Calculated properties

Crystal & Symmetry & Case & Theory & Calculated band gap [eV] \\
\hline
K2AcScSe4 & P2/m & on the lattice of K2AcYSe4 & DSH & 3.56 \\
TaCuZn2 & P4mm & - & HSE & 0.00 \\